gold in I4/mmm, no. 139 | DFT-PBEsol | volume of the unit cell (2 atoms) 34.00 Å³
BeZnSi₂P₄ in Ama2, no. 40 | DFT-r2SCAN | unit cell volume (32 atoms) 571.5 Å³
Mg₃IrPt₂Bi₃ in P3m1, no. 156 | r2SCAN+rVV10 | unit cell volume 198.4 Å³ | number of atoms in the cell 9 | volume per atom 22.04 Å³
HfZr₂N in Cmc2₁, no. 36 | DFT-r2SCAN | cell volume 286.4 Å³ | number of formula units Z 4
SrCaAgBi in F4̄3m, no. 216 | MACE-MPA-0 (machine-learned potential) | unit cell volume 491.6 Å³ | number of atoms in the cell 16
CuAu-I AlGaAs₂ | MACE-MPA-0 (machine-learned potential) | unit cell volume 94.22 Å³ | number of formula units Z 1
LiMgSeH in R3̄m, no. 166 | PET-OMat-S (machine-learned potential) | cell volume (hexagonal axes) 447.3 Å³ | number of formula units Z 6
ordered Ti₁.₅Hf₀.₅AlC in P3m1, no. 156 | PET-OMat-S (machine-learned potential) | unit cell volume (8 atoms) 117.7 Å³ | volume per atom 14.71 Å³
CaTiGeO₅ in C2/c, no. 15 | r2SCAN+U | unit cell volume 387.5 Å³ | number of atoms in the cell 32
Mg₂Pd₉Au in P4/mmm, no. 123 | DFT-r2SCAN | volume of the conventional unit cell (12 atoms) 183.2 Å³
geikielite (magnesium titanate) in R3̄, no. 148 | MACE-MPA-0 (machine-learned potential) | unit cell volume (hexagonal axes) 319.1 Å³ | number of formula units Z 6
Mg₂Pd₃In in R3̄m, no. 166 | DFT-r2SCAN | unit cell volume (hexagonal axes, 18 atoms) 328.1 Å³
Ni₂AgInBi in P3m1, no. 156 | SevenNet-0 (machine-learned potential) | unit cell volume 93.85 Å³ | number of formula units Z 1 | volume per atom 18.77 Å³
KIrTe₂ in R3̄m, no. 166 | r2SCAN+rVV10 | unit cell volume (hexagonal axes, Z = 3) 331.4 Å³
Li₈CeO₆ in R3̄, no. 148 | DFT-HSE06 | unit cell volume (hexagonal axes) 431.1 Å³ | number of atoms in the cell 45
Ge3Si5 in P3m1 | DFT-PBEsol | unit-cell volume 168.6 Å³ | number of formula units Z 1 | volume per atom 21.08 Å³